Simulation summary

| Formula | Symmetry | Theory | Result |
|---|---|---|---|
| Mg₂FeIrP₂ | Ibam | r²SCAN | N(E_F) with SOC 0.35 per eV per atom; E_coh with spin-orbit coupling 4.03 eV atom⁻¹ |
| LuPtSi | Pnma | r²SCAN | N(E_F) with SOC 0.35 per eV per atom; E_coh with spin-orbit coupling 5.93 eV atom⁻¹ |
| Ni₂RhIr | I4̄m2 | r²SCAN | N(E_F) with SOC 1.18 per eV per atom; E_coh with spin-orbit coupling 5.19 eV atom⁻¹ |
| Ir₂In₃ | Immm | r²SCAN | N(E_F) with SOC 0.41 per eV per atom |
| CaLa₃Te₄ | Cmmm | r2SCAN+rVV10 | N(E_F) with SOC 0.55 per eV per atom |
| Mg₄Au₅Ge | P4/mmm | r²SCAN | N(E_F) with SOC 0.26 per eV per atom |
| Ta3O2 | Aem2 | r²SCAN | N(E_F) with SOC 0.05 per eV per atom; E_coh with spin-orbit coupling 7.31 eV atom⁻¹ |
| MnIn₂SbSe₆ | C2/c | r2SCAN+rVV10 | N(E_F) with SOC 0.31 per eV per atom |
| Sc₆Ag₅Bi | Immm | r²SCAN | N(E_F) with SOC 0.77 per eV per atom |
| SrLaAu₂ | P4/mmm | r²SCAN | N(E_F) with SOC 0.77 per eV per atom |
| Ba₃Ni₂Sn₇ | Cmmm | r²SCAN | N(E_F) with SOC 0.59 per eV per atom |
| LaMg₂Sn | P4/mmm | r²SCAN | N(E_F) with SOC 0.42 per eV per atom |